DFT results

Task: estimate the r2SCAN result for hexagonal Ta₃SiS₆ (space group P6₃/mcm).
Answer: states at Fermi level with spin-orbit coupling 0.24 per eV per atom and cohesive energy with spin-orbit coupling 5.50 eV/atom

Task: estimate the r2SCAN result for La2Pt4ZnSb3 (space group P-4m2).
Answer: states at Fermi level with spin-orbit coupling 0.45 per eV per atom

Q: What does r2SCAN give for Ba2In3Al4Sn (space group P-4m2)?
A: The states at Fermi level with spin-orbit coupling is 0.23 per eV per atom.

Task: estimate the r²SCAN+rVV10 result for rhombohedral Sb₈Se₉ (space group R-3m).
Answer: states at Fermi level with spin-orbit coupling 0.04 per eV per atom

Q: What does r2SCAN give for tetragonal Sc₂SbSe (space group P4/mmm)?
A: The states at Fermi level with spin-orbit coupling is 0.45 per eV per atom.

Q: What does r2SCAN give for tetragonal intermetallic AcAg₄Cd₂ (space group I4/mmm)?
A: The states at Fermi level with spin-orbit coupling is 0.47 per eV per atom.

Task: estimate the r²SCAN+rVV10 result for orthorhombic Si₂Te (space group Cmcm).
Answer: states at Fermi level with spin-orbit coupling 0.07 per eV per atom

Task: estimate the r2SCAN result for rhombohedral CoHf₃S₆ (cobalt hafnium sulfide) (space group R-3).
Answer: states at Fermi level with spin-orbit coupling 0.31 per eV per atom and cohesive energy with spin-orbit coupling 5.59 eV/atom